Simulation summary

formula & symmetry & system & theory & mean tensile surface stress averaged over directions [N/m] \\
\hline
TiW3N4 & Pm-3m & (310) surface, ending in W2N2 over TiWN2 and, on the other side, ending in TiWN2 over W2N2 & r²SCAN & 6.1 \\